First-principles data

Formula  Symmetry  Functional  Result
Pb1 Si1 Sn2  Pmm2  LAK  unit cell volume 139.2 Å³; number of formula units Z 1
β′-MgAg  -  DFT (PBEsol)  unit cell volume 35.39 Å³; number of atoms in the cell 2; volume per atom 17.70 Å³